Crystal  Space group  Method  Ba 5p PDOS per atom integrated over occupied states  Barium 5p band centre (filled states only, Fermi level at zero) [eV]  Rh 4d PDOS per atom integrated over occupied states  Rhodium 4d band centre (filled states only, Fermi level at zero) [eV]  Ag 4d PDOS per atom integrated over occupied states  Silver 4d band centre (filled states only, Fermi level at zero) [eV]
monoclinic Ba3RhAg  P21/m, #11  DFT-r2SCAN  6.0  -14.38  8.7  -2.11  9.9  -4.84